Calculated properties

hybrid DFT (HSE06) run on AgScHfSe4 (space group Pm) finished: magnetic moment = 0.00 μB/formula unit